Calculated properties

rhombohedral Ta2CAs in R3m, #160 by r2SCAN -> resistivity times mean free path, ρλ (in the basal plane) 10.72 10⁻¹⁶ Ω m², resistivity times mean free path, ρλ (along c) 8.898 10⁻¹⁶ Ω m²
orthorhombic Mg3NiO4 in Cmmm, #65, at T = 600 K by r2SCAN+U -> frequency below which heat is carried in 100 nm grains (50%) 191 cm-1, frequency below which heat is carried in 100 nm grains (90%) 419 cm-1
YGe in Pnma by r2SCAN -> colour CIELAB (L*) 72, colour CIELAB (a*) -2, colour CIELAB (b*) -3, colour CIELAB (C*) 3
orthorhombic ScFeAl in Imma, #74 by r2SCAN -> states at the Fermi level per eV per atom of its element (Sc 3d) 0.82, states at the Fermi level per eV per atom of its element (Fe 3d) 0.76, states at the Fermi level per eV per atom of its element (Al 3p) 0.26
YMnGaO5 in Pbam by r2SCAN+U -> energy above hull 0.0 meV/atom, density 5.59 g/cm³
tetragonal Fe5Pt2PdNi2 in P4/mmm, #123, under biaxial strain of -1.2% in the (100) plane by PBEsol -> density of states within about 0.2 eV of the Fermi level 0.731 states/eV per atom, spin polarisation near the Fermi level -49.29 %, largest spin moment on one atom 2.736 μB, mean in-plane stress, positive in tension -5.420 GPa
Sc6As3SeS2 in C2/m by r2SCAN -> nearest neighbours (Sc–As) 2.65 Å, nearest neighbours (Sc–S) 2.67 Å, nearest neighbours (Sc–Se) 2.75 Å
V2FeCoIr2Al2 in P-4m2 by r2SCAN -> states at Fermi level with spin-orbit coupling 0.53 per eV per atom, cohesive energy with spin-orbit coupling 5.42 eV/atom